Calculated properties

Calculations on Ba2PdPt3Sb4 (barium palladium platinum antimonide) (P-4m2) with r2SCAN meta-GGA yield a resistivity times mean free path along worst axis of 51.2 ×10⁻¹⁶ Ω m².